Simulation summary

formula	space group	case	method	result
YLuO<sub>3</sub>	Pnma	(001) biaxial strain, ε = +3%	DFT (r2SCAN)	lowest Γ-point phonon frequency excluding acoustic modes (imaginary reported as negative) 51.02 cm⁻¹; mean electronic dielectric constant ε<sub>∞</sub> 4.121; long-wavelength refractive index n<sub>∞</sub> averaged over polarisation directions 2.030
ordered Ag<sub>2</sub>CdIn<sub>0.5</sub>Ga<sub>0.5</sub>	Cmmm	-	BEEF-vdW	lowest Γ-point phonon frequency excluding acoustic modes (imaginary reported as negative) 23.16 cm⁻¹
Ga<sub>3</sub>As<sub>2</sub>Sb	Cmc2<sub>1</sub>	-	DFT (r2SCAN)	lowest Γ-point phonon frequency excluding acoustic modes (imaginary reported as negative) 44.36 cm⁻¹; κ<sub>l</sub>,avg (300 K) 19.74 W/m·K; isotropic average of the lattice thermal conductivity tensor at room temperature in the absence of isotopic disorder 20.10 W/m·K
ordered Hg<sub>0.75</sub>Zn<sub>0.25</sub>Se<sub>0.25</sub>Te<sub>0.75</sub>	Pmm2	-	PET-OMAD-S (machine-learned potential)	lowest Γ-point phonon frequency excluding acoustic modes (imaginary reported as negative) 16.13 cm⁻¹
CoPt<sub>8</sub>	I4/mmm	-	DFT (r2SCAN)	lowest Γ-point phonon frequency excluding acoustic modes (imaginary reported as negative) 92.96 cm⁻¹
ordered Cd<sub>0.5</sub>Zn<sub>0.5</sub>Te	Pmc2<sub>1</sub>	shear strain of +4.5% between the [100] and [001] directions	DFT (PBEsol)	lowest Γ-point phonon frequency excluding acoustic modes (imaginary reported as negative) 29.53 cm⁻¹
Mn<sub>4</sub>AgAl<sub>5</sub>	P4/mmm	-	PET-OMat-S (machine-learned potential)	lowest Γ-point phonon frequency excluding acoustic modes (imaginary reported as negative) 56.11 cm⁻¹
alpha-WO<sub>3</sub>	P4/nmm	shear strain of +4.5% between the [001] and [110] directions	DFT (r2SCAN)	lowest Γ-point phonon frequency excluding acoustic modes (imaginary reported as negative) -175.7 cm⁻¹